First-principles data

- Ag$_4$SF [P$\bar{1}$]: HSE06 hybrid DFT calculated energy gap 0.5 eV
- InNaCs$_2$I$_6$ [Fm$\bar{3}$m]: r2SCAN+rVV10 calculated energy gap 1.1 eV